Simulation summary

Q: What does HSE06 give for Mn₄C (Pm3̄m, No. 221) (remark: doubtful)?
A: The unit-cell volume (5 atoms) is 72.99 Å³ and the volume per atom is 14.60 Å³.

Task: estimate the PBEsol result for YAlSc4In2N8 (C2/m).
Answer: unit-cell volume (Z = 2) 372.6 Å³

Task: estimate the LDA result for SiGe (P63/mmc).
Answer: unit-cell volume 68.92 Å³ and number of formula units Z 2

Task: estimate the PET-MAD-S 1.6 (machine-learned potential) result for YGe₃ (Cmcm, No. 63).
Answer: unit-cell volume (Z = 4) 330.1 Å³ and volume per atom 20.63 Å³

Q: What does MACE-MPA-0 (machine-learned potential) give for Be2MnCo (Fm-3m)?
A: The unit-cell volume is 150.2 Å³ and the number of formula units Z is 4.

Task: estimate the r2SCAN result for ScZrBi (P4/nmm, No. 129).
Answer: unit-cell volume 146.7 Å³ and number of formula units Z 2

Q: What does PBEsol give for Ca₂PdZnP₂ (P6̄m2, No. 187)?
A: The unit-cell volume (Z = 1) is 117.1 Å³.

Task: estimate the r2SCAN result for VRh₆Pt (P4/mmm, No. 123).
Answer: unit-cell volume (8 atoms) 110.3 Å³ and volume per atom 13.79 Å³

Task: estimate the PET-OMat-S (machine-learned potential) result for Hf₆C₅N (C2/m, No. 12).
Answer: unit-cell volume (24 atoms) 297.5 Å³ and volume per atom 12.39 Å³

Q: What does r²SCAN+D4 give for KRbLi₂Te₂ (P4mm, No. 99)?
A: The unit-cell volume is 186.3 Å³ and the number of atoms in the cell is 6.

Task: estimate the r2SCAN result for KNa₂CuAg₂As₂ (C2/m, No. 12).
Answer: unit-cell volume (16 atoms) 365.4 Å³

Task: estimate the optPBE-vdW result for Y₃MnAl₃Si₂ (P6̄2m, No. 189).
Answer: unit-cell volume (Z = 1) 174.5 Å³